First-principles data

* Au(111) contact to LaP(100), fit 2: r2SCAN+rVV10 with HSE06 band edges (remark: this method failed a lab check: a barrier's change between two metals on one substrate) E$_{c}$ − E$_{F}$ at the interface -0.363 eV, E$_{F}$ − E$_{v}$ at the interface 0.437 eV
* Ti$_{2}$Rh (I4/mmm), biaxially strained by +1% in the (100) plane: r2SCAN+D3(BJ)-ATM DOS near E$_{F}$ (about ±0.2 eV) 0.439 states/eV per atom, average electron speed at the Fermi level 4.300 10⁵ m/s, elastic strain energy 3.088 meV/atom, average in-plane stress (tensile positive) 3.219 GPa
* Y$_{2}$TeH$_{4}$ (R$\bar{3}$m): PBEsol E$_{form}$ -0.9 eV per atom
* Zr$_{4}$Ag (I4/m), (1 0 1) surface plane, 3.6 Å thick film: BEEF-vdW work function Φ 3.5 eV